{"compound": "IrZnIn", "space_group": "No. 62", "method": "r²SCAN", "volume of the conventional unit cell [Å³]": 199.6, "number of formula units Z": 4}
{"compound": "NbFe4Al", "space_group": "F-43m", "method": "r²SCAN", "volume of the conventional unit cell (24 atoms) [Å³]": 313.2, "volume per atom [Å³]": 13.05}
{"compound": "LiGe2VO6", "space_group": "P-1", "method": "r2SCAN+U", "cell volume V [Å³]": 187.8, "number of atoms in the cell": 20, "volume per atom [Å³]": 9.390}
{"compound": "Zn3CdSe4", "space_group": "P-43m", "method": "r²SCAN", "cell volume V [Å³]": 193.5, "number of formula units Z": 1, "volume per atom [Å³]": 24.18}
{"compound": "LiNbO2", "space_group": "No. 194", "method": "HSE", "volume of the unit cell (8 atoms) [Å³]": 75.36}
{"compound": "Mg6CoGe2H6", "space_group": "No. 164", "method": "r²SCAN", "unit cell volume (15 atoms) [Å³]": 191.8, "volume per atom [Å³]": 12.79}
{"compound": "Sr3AsCl3", "space_group": "No. 221", "method": "GGA-PBEsol", "cell volume [Å³]": 217.8, "number of atoms in the cell": 7}
{"compound": "Mn2SSe", "space_group": "P4mm", "method": "rVV10", "unit-cell volume [Å³]": 83.62, "number of formula units Z": 1}
{"compound": "CoRu3", "space_group": "No. 187", "method": "r²SCAN", "volume of the unit cell [Å³]": 51.76, "number of formula units Z": 1}
{"compound": "Ti8Ta4CoNi3", "space_group": "No. 139", "method": "EAM (force field)", "remark": "doubtful: it relaxed to a cell whose proportions differ from the given one's by over 8%", "unit cell volume (Z = 2) [Å³]": 514.6}
{"compound": "La3ScAl2O9", "space_group": "No. 165", "method": "r²SCAN", "conventional cell volume (Z = 2) [Å³]": 350.7, "volume per atom [Å³]": 11.69}
{"compound": "Cd3ZnTe2Se2", "space_group": "No. 35", "method": "Stillinger-Weber (force field)", "cell volume V [Å³]": 469.3, "number of atoms in the cell": 16, "volume per atom [Å³]": 29.33}
{"compound": "rocksalt LiBr", "method": "GGA-PBEsol", "cell volume (8 atoms) [Å³]": 158.0, "volume per atom [Å³]": 19.76}
{"compound": "Sr2SeBr2", "space_group": "No. 12", "method": "LDA", "unit-cell volume (10 atoms) [Å³]": 318.4}
{"compound": "RbCuZnTe2", "space_group": "I-4m2", "method": "HSEsol", "unit cell volume [Å³]": 276.5, "number of formula units Z": 2}
{"compound": "Sc2Pd2Ge3", "space_group": "No. 63", "method": "r²SCAN", "unit cell volume [Å³]": 491.5, "number of formula units Z": 4, "volume per atom [Å³]": 17.55}